Crystal, Symmetry, Theory, Formation energy [eV atom⁻¹], measured
Ni4PtFe, "C2/m, #12", GGA-PBEsol, -0.1, -
SnCuAg2, "F-43m, #216", r²SCAN, 0.1, -
LiCu6Al, P-6m2, r²SCAN, -0.1, -
ThBaN2, "P6_3/mmc, #194", r²SCAN, -1.4, -
C17H18O4, Cc, r2SCAN+rVV10, -0.2, -
PbCl2-type ThS2, "Pnma, #62", r2SCAN+rVV10, -2.3, "formation enthalpy -626.3 kJ/mol, or -2.164 eV/atom (298 K)"
Ba3Si4P6, "P2_1/m, #11", r²SCAN, -0.8, -
RuZrSi, "P-62m, #189", r²SCAN, -1.0, -
GaAlMo4W2, "P1, #1", GGA-PBEsol, -0.2, -
Ga6GeTe10, C2, r2SCAN+rVV10, -0.3, -
Ba2AsI, "R3m, #160", GGA-PBEsol, -1.5, -
Ga2Pt2YSr, "P-3m1, #164", r²SCAN, -1.0, -